crystal & space group & method & result \\
\hline
Co$_8$NbZr$_3$ & #160 & r2SCAN & cell volume (hexagonal axes) 493.6 Å³; number of formula units Z 3 \\
Pb$_4$Cs$_4$I$_3$Cl$_9$ & #6 & r2SCAN & cell volume 747.9 Å³; number of formula units Z 1; volume per atom 37.40 Å³ \\
Sn$_4$PtPd$_3$ & #6 & HSE06 & cell volume 154.5 Å³; number of atoms in the cell 8 \\
CrNi4Tl & P3m1 & PBE & cell volume 158.3 Å³; number of formula units Z 2 \\
Li16Zn8Al16Se37S2 & P1 & r²SCAN+rVV10 & cell volume 1782 Å³; number of atoms in the cell 79 \\
Ni$_8$ZrYB$_2$ & #191 & r2SCAN & cell volume 141.8 Å³; number of formula units Z 1; volume per atom 11.82 Å³ \\
Th2TeI2 & R-3m & r²SCAN+rVV10 & cell volume (hexagonal axes) 520.6 Å³; number of formula units Z 3 \\
V$_3$ZrO$_8$ & #12 & PBE & cell volume (Z = 2) 257.8 Å³ \\
PtNiMo$_2$Ti$_8$ & #139 & EAM (force field) & cell volume 395.3 Å³; number of atoms in the cell 24; volume per atom 16.47 Å³ \\
As$_3$Se$_2$SCl$_3$ & #146 & LDA & cell volume (hexagonal axes) 596.7 Å³; number of formula units Z 3; volume per atom 22.10 Å³ \\
InSb$_3$O$_6$ & #14 & r²SCAN+rVV10 & cell volume (40 atoms) 638.4 Å³ \\
Mn$_8$TaSc$_3$ & #1 & r2SCAN & cell volume (12 atoms) 190.6 Å³; volume per atom 15.88 Å³ \\
Co$_4$MnSc & #216 & PBE & cell volume 312.2 Å³; number of formula units Z 4 \\
Ni$_5$Ge & #10 & PBEsol & cell volume 64.47 Å³; number of formula units Z 1; volume per atom 10.75 Å³ \\
CoNiTa$_4$ & #97 & PBEsol & cell volume (Z = 2) 181.6 Å³ \\
cubic Laves phase Pd$_2$Sr & - & r²SCAN+SOC & cell volume (Z = 8) 484.9 Å³ \\
Rh$_2$FeCuO$_5$ & #36 & r²SCAN+U & cell volume 809.3 Å³; number of formula units Z 8 \\
SeF & #1 & r²SCAN+rVV10 & cell volume 167.9 Å³; number of formula units Z 4 \\
Sr3LaH9 & P3m1 & r2SCAN & cell volume 586.2 Å³; number of atoms in the cell 39 \\
Mn2RuPt9 & P4/mmm & r2SCAN & cell volume (12 atoms) 181.0 Å³ \\
Al$_2$InScN$_4$ & #6 & PBEsol & cell volume 100.6 Å³; number of formula units Z 1; volume per atom 12.58 Å³ \\
ZnNb$_3$ & #221 & r2SCAN & cell volume 67.92 Å³; number of atoms in the cell 4 \\
Ni$_3$La$_2$Ge & #187 & r²SCAN+rVV10 & cell volume 119.0 Å³; number of atoms in the cell 6; volume per atom 19.83 Å³ \\
Zn$_4$Te$_3$S & #1 & PBEsol & cell volume 203.8 Å³; number of formula units Z 1 \\